crystal; space group; case; functional; ΔE_RPBE vs. competing-phase mixture [meV per atom]
Zr5TiN6; P-3m1; compare: mixture; RPBE against the same mixture relaxed again; 26